Calculations on CrSe4Te in No. 10 (at T = 600 K) with r2SCAN+rVV10 (remark: metallic, and in good metals electrons carry most of the heat; the lattice part leaves out scattering by electrons, so may be too high) yield a lattice thermal conductivity of 4.0 W m⁻¹ K⁻¹, an isotopically pure lattice thermal conductivity of 4.0 W m⁻¹ K⁻¹, a lattice thermal conductivity κL for 100 nm grains of 2.9 W m⁻¹ K⁻¹, a lattice thermal diffusivity (D_lat) of 2.3 mm²/s, a volumetric heat capacity at constant volume of 1.71 MJ/(m³ K) and a specific-heat-weighted anharmonic phonon linewidth in percent of frequency of 2.2.